Calculated properties

TiB$_3$ [C2/m]
functional: r²SCAN
average distance from the Ti site to its 12 nearest neighbors: 2.330 Å